{"formula": "cubic SbTe", "sg": "Fm-3m", "xc": "DFT-PBEsol", "cell volume V [Å³]": 240.4, "number of formula units Z": 4, "volume per atom [Å³]": 30.05}
{"formula": "cubic Pb2HfNbO6", "sg": "Fm-3m", "xc": "MACE-MPA-0 (machine-learned potential)", "volume of the unit cell (40 atoms) [Å³]": 564.8}
{"formula": "Al4As3N", "sg": "P-43m", "xc": "DFT-PBEsol", "volume of the conventional unit cell (8 atoms) [Å³]": 151.5}
{"formula": "rhombohedral ZnZrBr6", "sg": "R-3", "xc": "DFT-PBEsol", "cell volume V (hexagonal axes) [Å³]": 653.5, "number of atoms in the cell": 24, "volume per atom [Å³]": 27.23}